Calculations on Pb2P2S6 (P21/c) with r2SCAN shifted to the HSE06 gap yield a static refractive index n(0) of 2.66, a high-frequency dielectric constant ε∞ of 7.09, a refractive index at a wavelength of 589 nm of 2.86, a long-wavelength birefringence of 0.063, a refractive-index anisotropy at 589 nm of 0.065 and a V-number of 11.
Calculations on Y3Co7Al2 (R-3m) with r2SCAN yield a worst-axis resistivity scaling figure of merit ρ0 × λ of 30.2 ×10⁻¹⁶ Ω m².
Calculations on orthorhombic KMg4(PO4)3 (Pnnm, orthorhombic) with r2SCAN yield a computed band gap Eg of 5.89 eV.
Calculations on Ni3Al2Te2 (R-3m) with PBEsol yield a B0 of 59 GPa.
With r2SCAN, we obtain for tetragonal SrAu4Ga8Si (P4mm, tetragonal) an Au 5d electron count per atom (filled states) of 9.5, a mean energy of the filled gold 5d states measured from the Fermi level of -5.67 eV, a Ga 4s electron count per atom (filled states) of 1.2, a mean energy of the filled gallium 4s states measured from the Fermi level of -6.32 eV, a Ga 4p electron count per atom (filled states) of 2.1 and a mean energy of the filled gallium 4p states measured from the Fermi level of -3.89 eV.
With r2SCAN+U shifted to the HSE06 gap, we obtain for monoclinic ZnNiTe3O8 (C2, monoclinic) a n (λ = 589 nm, E at 33° to a) of 2.04, a RI at 589 nm (along b) of 2.06 and a n (λ = 589 nm, E at 25° to c) of 2.19.
With r2SCAN+rVV10 with HSE06 band edges, we obtain for Cmc21 Y3GaO6(110) on P42/mnm MgF2(101) a VBM of the film relative to the substrate of 3.52 eV and a CBM of the film relative to the substrate of -0.675 eV.
Calculations on monoclinic LaGaSe2 (Pm, monoclinic) with r2SCAN+rVV10 yield a C46 of -0.2 GPa.
Calculations on interstitial Li in Cs2SO4 (Pnma) with r2SCAN with HSE06 band edges (remark: further charges may be stable) yield a zero-phonon line (ZPL) for hole capture at q = 0 of 4.93 eV, a Franck-Condon shift dFC for capture of a hole by a center of charge 0 of 3.58 eV, an average phonon energy for hole capture in charge state 0 of 53 meV, a HR factor S, lower limit (h⁺ capture, charge state 0) of 68.2, a classical barrier for nonradiative hole capture in charge state 0 of 0.13 eV and a PL peak position for radiative hole capture by the 0 charge state of 1.35 eV.
With r2SCAN+U, we obtain for spessartine (Mn3Al2Si3O12) (calculated at 600 K) a lattice thermal conductivity κL of 3.0 W/m·K, a κ_lat without phonon-isotope scattering of 3.0 W/m·K, a lattice thermal conductivity at a grain size of 100 nm of 2.8 W/m·K, a lattice thermal diffusivity of 0.81 mm²/s, an isochoric volumetric heat capacity of 3.73 MJ/(m³ K) and a heat-capacity-weighted anharmonic linewidth-to-frequency ratio in percent of 5.1.
Calculations on tetragonal Mg6GaSn (P4/mmm, tetragonal) with r2SCAN yield a worst-axis resistivity scaling figure of merit ρ0 × λ of 11.5 ×10⁻¹⁶ Ω m².
Calculations on free holes in orthorhombic PNF2 (Cmc21, orthorhombic) with r2SCAN + spin-orbit coupling yield a thermoelectric power (TEP) at 300 K with doping of 1e+18 per cubic centimetre of 789 uV/K, a thermoelectric power (TEP) at 300 K with doping of 1e+19 per cubic centimetre of 590 uV/K, a thermoelectric power (TEP) at 300 K with doping of 1e+20 per cubic centimetre of 393 uV/K and a thermoelectric power (TEP) at 300 K with doping of 1e+21 per cubic centimetre of 200 uV/K.